r²SCAN+U predicts that Ti₃O₅ [C2/m, #12] (600 K) has a κL along a of 3.6 W m⁻¹ K⁻¹, a b-axis lattice thermal conductivity of 6.6 W m⁻¹ K⁻¹ and a lattice thermal conductivity κl in the c direction of 3.4 W m⁻¹ K⁻¹.
r2SCAN gives AgCuGa2Se4 [I-4] (at 300 K) a κL along a of 2.2 W m⁻¹ K⁻¹, a b-axis lattice thermal conductivity of 2.2 W m⁻¹ K⁻¹ and a lattice thermal conductivity κl in the c direction of 2.0 W m⁻¹ K⁻¹.
r2SCAN gives LaLuO₃ [R3̄, #148] (600 K) a κL along a of 3.4 W m⁻¹ K⁻¹, a b-axis lattice thermal conductivity of 3.4 W m⁻¹ K⁻¹ and a lattice thermal conductivity κl in the c direction of 2.8 W m⁻¹ K⁻¹.
r²SCAN+U+rVV10 predicts that TiOBr [Pmmn, #59] (300 K) has a κL along a of 11 W m⁻¹ K⁻¹, a b-axis lattice thermal conductivity of 15 W m⁻¹ K⁻¹ and a lattice thermal conductivity κl in the c direction of 1.1 W m⁻¹ K⁻¹.
r2SCAN predicts that Mg₂Te₃O₈ [C2/c, #15] (600 K) has a κph of 1.8 W m⁻¹ K⁻¹, a monoisotopic lattice thermal conductivity of 1.8 W m⁻¹ K⁻¹, a κL at 100 nm grain size of 1.6 W m⁻¹ K⁻¹, a lattice component of thermal diffusivity of 0.70 mm²/s, a CV/V of 2.62 MJ/(m³ K) and an anharmonic linewidth/frequency (heat-capacity-weighted, %) of 5.2.
r²SCAN+rVV10 predicts that Cr2Te2BrCl [Pmm2] (at 300 K) (remark: metallic, and in good metals electrons carry most of the heat; the lattice part leaves out scattering by electrons, so may be too high) has a κph of 6.9 W m⁻¹ K⁻¹, a monoisotopic lattice thermal conductivity of 7.2 W m⁻¹ K⁻¹, a κL at 100 nm grain size of 4.4 W m⁻¹ K⁻¹, a lattice component of thermal diffusivity of 4.5 mm²/s, a CV/V of 1.54 MJ/(m³ K) and an anharmonic linewidth/frequency (heat-capacity-weighted, %) of 1.1.
r2SCAN predicts that Li₂SrSiO₄ [P3₁21, #152] (600 K) has a κL along a of 2.2 W m⁻¹ K⁻¹, a b-axis lattice thermal conductivity of 2.2 W m⁻¹ K⁻¹ and a lattice thermal conductivity κl in the c direction of 2.2 W m⁻¹ K⁻¹.
r2SCAN predicts that Al₂CO [P4̄m2, #115] (600 K) has a κph of 22 W m⁻¹ K⁻¹, a monoisotopic lattice thermal conductivity of 22 W m⁻¹ K⁻¹, a κL at 100 nm grain size of 17 W m⁻¹ K⁻¹, a lattice component of thermal diffusivity of 6.6 mm²/s, a CV/V of 3.30 MJ/(m³ K) and an anharmonic linewidth/frequency (heat-capacity-weighted, %) of 1.7.
r2SCAN gives SrAsO3 [P1] (at 300 K) a κL along a of 1.0 W m⁻¹ K⁻¹, a b-axis lattice thermal conductivity of 1.0 W m⁻¹ K⁻¹ and a lattice thermal conductivity κl in the c direction of 1.5 W m⁻¹ K⁻¹.
r2SCAN predicts that LaPtO₃ [Pbcm, #57] (300 K) has a κL along a of 3.6 W m⁻¹ K⁻¹, a b-axis lattice thermal conductivity of 3.9 W m⁻¹ K⁻¹ and a lattice thermal conductivity κl in the c direction of 6.8 W m⁻¹ K⁻¹.
r2SCAN predicts that Nb₅Ge₃ [I4/mcm, #140] (600 K) (remark: metallic, and in good metals electrons carry most of the heat; by r2SCAN, their part is 21 W/(m K) at 300 K; the lattice part leaves out scattering by electrons, so may be too high) has a κL along a of 6.6 W m⁻¹ K⁻¹, a b-axis lattice thermal conductivity of 6.6 W m⁻¹ K⁻¹ and a lattice thermal conductivity κl in the c direction of 5.0 W m⁻¹ K⁻¹.
r²SCAN+rVV10 gives ZrSeS [P3m1, #156] (300 K) a κph of 9.4 W m⁻¹ K⁻¹, a monoisotopic lattice thermal conductivity of 9.6 W m⁻¹ K⁻¹, a κL at 100 nm grain size of 5.2 W m⁻¹ K⁻¹, a lattice component of thermal diffusivity of 5.9 mm²/s, a CV/V of 1.59 MJ/(m³ K) and an anharmonic linewidth/frequency (heat-capacity-weighted, %) of 2.4.
r²SCAN+U gives NiMnF6 [R-3] (at 300 K) a κL along a of 8.3 W m⁻¹ K⁻¹, a b-axis lattice thermal conductivity of 8.3 W m⁻¹ K⁻¹ and a lattice thermal conductivity κl in the c direction of 12 W m⁻¹ K⁻¹.
r2SCAN gives CaAl₂SiN₄ [Pmn2₁, #31] (300 K) a κph of 32 W m⁻¹ K⁻¹, a monoisotopic lattice thermal conductivity of 33 W m⁻¹ K⁻¹, a κL at 100 nm grain size of 14 W m⁻¹ K⁻¹, a lattice component of thermal diffusivity of 14 mm²/s, a CV/V of 2.30 MJ/(m³ K) and an anharmonic linewidth/frequency (heat-capacity-weighted, %) of 0.52.
r2SCAN gives KBS₂O₈ [P4/ncc, #130] (300 K) a κph of 1.9 W m⁻¹ K⁻¹, a monoisotopic lattice thermal conductivity of 2.0 W m⁻¹ K⁻¹, a κL at 100 nm grain size of 1.6 W m⁻¹ K⁻¹, a lattice component of thermal diffusivity of 0.99 mm²/s, a CV/V of 1.97 MJ/(m³ K) and an anharmonic linewidth/frequency (heat-capacity-weighted, %) of 2.6.
r2SCAN predicts that PtSnSe [P2₁3, #198] (300 K) has a κph of 10 W m⁻¹ K⁻¹, a monoisotopic lattice thermal conductivity of 10 W m⁻¹ K⁻¹, a κL at 100 nm grain size of 4.8 W m⁻¹ K⁻¹, a lattice component of thermal diffusivity of 5.4 mm²/s, a CV/V of 1.88 MJ/(m³ K) and an anharmonic linewidth/frequency (heat-capacity-weighted, %) of 0.44.